Calculations on Nb2RuN [P-6m2, no. 187] with DFT (LDA) yield a cell volume of 52.03 Å³ and a number of atoms in the cell of 4.
With MACE-MPA-0 (machine-learned potential), we obtain for tin dioxide [R32, no. 155] a unit cell volume (hexagonal axes, 27 atoms) of 722.7 Å³ and a volume per atom of 26.77 Å³.
Calculations on In3Al2Sb2As3 [R3m, no. 160] with DFT-HSE06 yield a volume of the conventional unit cell (hexagonal axes, 30 atoms) of 861.6 Å³.
With r2SCANh, we obtain for AgCuInGaTe4 [I-4, no. 82] a unit cell volume (Z = 2) of 486.1 Å³ and a volume per atom of 30.38 Å³.
Calculations on dihafnium silicide [I4/mcm, no. 140] with DFT-PBE yield a cell volume (12 atoms) of 225.8 Å³.
Calculations on ScAlN2 [P-4m2, no. 115] with PW91+SOC yield a unit cell volume (4 atoms) of 50.26 Å³.
With DFT-PBEsol, we obtain for ScCu4Sn [F-43m] a conventional cell volume (Z = 4) of 344.8 Å³ and a volume per atom of 14.37 Å³.
Calculations on NbSnS2Se2 [P-3m1, no. 164] with r2SCAN+D3(BJ) yield a unit cell volume (Z = 1) of 134.6 Å³ and a volume per atom of 22.43 Å³.
Calculations on potassium sulfate [I4/mmm, no. 139] with DFT-r2SCAN yield a volume of the unit cell (Z = 2) of 176.8 Å³.
With vdW-DF-cx, we obtain for Ba2ReH7 [Cm, no. 8] a cell volume of 281.5 Å³ and a number of formula units Z of 2.
Calculations on CsTa7Mo2N10 [P-6m2, no. 187] with r2SCAN+rVV10 yield a volume of the conventional unit cell of 226.0 Å³, a number of atoms in the cell of 20 and a volume per atom of 11.30 Å³.
With HISS, we obtain for W2Mo2Ru10AgIr [Imm2, no. 44] a volume of the conventional unit cell of 442.1 Å³, a number of formula units Z of 2 and a volume per atom of 13.81 Å³.